Compound & Space group & Functional & G$_{Hill}$ [GPa] & Hill-averaged Young's modulus [GPa] & Second-order elastic constant C$_{11}$ [GPa] & Second-order elastic constant C$_{12}$ [GPa] & Second-order elastic constant C$_{13}$ [GPa] & Second-order elastic constant C$_{33}$ [GPa] \\
\hline
ZnHgS$_{2}$ & P3m1, trigonal & PET-MAD-S 1.6 (machine-learned potential) & 20.31 & 54.99 & 85.69 & 48.62 & 44.81 & 122.1 \\